| Compound | Symmetry | Functional | Energy separation to the next valence band of the same spin [eV] |
|---|---|---|---|
| MgMn2(BO3)2 | R-3 | r2SCAN+U | 0.29 |